Computed values

We ran spin-polarised G₀W₀@r2SCAN (with PBEsol+U's spin-orbit coupling added) on BaSrFe4O8 (space group P-31m) (start: r²SCAN) and found that its band gap by G0W0 from r2SCAN with spin-orbit coupling is 4.21 eV, its splitting of the conduction edge between the spins by G0W0 from r2SCAN with spin-orbit coupling is 0.00 eV and its margin from the conduction edge up to the lowest empty d level by G0W0 from r2SCAN with spin-orbit coupling is 0.00 eV.